[GGA-PBE] Ta2VOs (Fm-3m): cell volume V (16 atoms) = 253.9 Å³
[r²SCAN] tetragonal Fe6 O12 Po1 Sr4 Te1 (I4mm, tetragonal): cell volume V = 947.0 Å³, number of atoms in the cell = 48
[GGA-PBEsol] tetragonal Cl8 Nb1 Ta1 (P422, tetragonal) (remark: doubtful): cell volume V = 282.7 Å³, number of formula units Z = 1
[r²SCAN] hexagonal Ir1 Se2 Ti6 (P6̄2m, hexagonal): cell volume V (9 atoms) = 145.4 Å³, volume per atom = 16.16 Å³
[GGA-PBEsol] HfZr2SnS8 (I-4): cell volume V = 486.6 Å³, number of atoms in the cell = 24, volume per atom = 20.28 Å³
[LDA] tetragonal Be4 Cs1 P3 (P4/mmm, tetragonal): cell volume V = 127.5 Å³, number of atoms in the cell = 8
[GGA-PBEsol] tetragonal ordered Hf₀.₅Ti₀.₅O₂ (I4̄m2, tetragonal): cell volume V = 150.8 Å³, number of atoms in the cell = 12
[MACE-MPA-0 (machine-learned potential)] tetragonal As2 Lu1 O8 Sc1 (I4̄, tetragonal): cell volume V (Z = 2) = 267.9 Å³
[GGA-PBE] Sn4SiGe3N8 (P1): cell volume V = 269.4 Å³, number of formula units Z = 1
[PBEsol+D3] Ga4Se3S (P3m1): cell volume V = 183.7 Å³, number of formula units Z = 1
[r²SCAN] orthorhombic Ag3 Au2 La4 Zn3 (Fmm2, orthorhombic): cell volume V = 1145 Å³, number of atoms in the cell = 48
[GGA-PBEsol] tetragonal Ba1 Rh1 Sb1 Sn2 (I4mm, tetragonal): cell volume V (10 atoms) = 259.8 Å³, volume per atom = 25.98 Å³
[GGA-PBEsol] PdCo6Au2In3 (P3m1): cell volume V (Z = 1) = 179.4 Å³, volume per atom = 14.95 Å³
[r²SCAN] monoclinic C1 Sc3 (C2/m, monoclinic): cell volume V (Z = 4) = 313.4 Å³
[PET-OMat-S (machine-learned potential)] TbCoGa5 (P4/mmm): cell volume V = 122.6 Å³, number of atoms in the cell = 7, volume per atom = 17.52 Å³
[r²SCAN+rVV10] monoclinic Br8 Cs2 Ge3 (C2/m, monoclinic): cell volume V (26 atoms) = 959.4 Å³
[SOGGA] Cu2GeSeS2 (Cc): cell volume V (Z = 4) = 448.5 Å³, volume per atom = 18.69 Å³
[PBE+D3(BJ)] hexagonal In2 Mg1 O6 Si1 (P6̄m2, hexagonal): cell volume V (10 atoms) = 115.1 Å³
[GGA-PBE] ZnCd2Se2Te (P3m1): cell volume V = 176.8 Å³, number of formula units Z = 1
[LDA] HfSe2 (P21/c): cell volume V = 260.8 Å³, number of atoms in the cell = 12
[r²SCAN+U] tetragonal Am1 Cu1 O6 Ra2 (I4/mmm, tetragonal): cell volume V = 304.8 Å³, number of atoms in the cell = 20, volume per atom = 15.24 Å³
[PBE+D3(BJ)] monoclinic Bi1 Sb5 Se3 Te6 (Cm, monoclinic): cell volume V (30 atoms) = 896.3 Å³
[SevenNet-0 (machine-learned potential)] Cu2STe (I-42d) (remark: doubtful: it relaxed to a cell whose proportions differ from the given one's by over 8%): cell volume V = 338.8 Å³, number of formula units Z = 4
[GGA-PBE] ilmenite-type manganese metastannate: cell volume V (hexagonal axes, Z = 6) = 372.6 Å³